At the r2SCAN+rVV10 level, tetragonal ordered Ca4As2.5P0.5 in I-4, tetragonal shows an EFG V_zz (P) of 2.09 ×10²¹ V/m² and a η_Q(P) of 0.00.
At the HSE06 hybrid DFT level, carbon replacing arsenic in orthorhombic Ca3AsN in Pnma, orthorhombic shows a (0/+) level relative to the valence band maximum of 0.16 eV, a (0/+) level's depth below the conduction band minimum of 1.54 eV, a (-/0) level relative to the valence band maximum of 0.62 eV and a (-/0) level's depth below the conduction band minimum of 1.08 eV.
According to DFT (PBEsol), orthorhombic Sr4IrZn3 in Pmm2, orthorhombic has a modulus of elasticity in shear of 15 GPa and an E of 40 GPa.
At the r2SCAN meta-GGA level, tetragonal Co6AlGe in P4/mmm, tetragonal shows a reflectance at 450 nm of 56 %, a reflectance at 550 nm of 50 %, a reflectance at 633 nm of 56 % and a reflectance at 650 nm of 57 %.
According to r2SCAN meta-GGA, monoclinic Na2Al2OSe3 in C2, monoclinic has a mean atomic volume of 22.0 Å³/atom.
At the r2SCAN meta-GGA level, monoclinic magnesium orthotellurate in P21/c, monoclinic shows an electron effective mass m* of 0.46 mₑ.
According to r2SCAN meta-GGA, tetragonal AgAu2Bi in P4/mmm, tetragonal has a heat of formation of 0.07 eV atom⁻¹.
According to r2SCAN meta-GGA, tetragonal MgCo3Al2 in P4/mmm, tetragonal has a reflectance at 450 nm of 48 %, a reflectance at 550 nm of 53 %, a reflectance at 633 nm of 53 % and a reflectance at 650 nm of 52 %.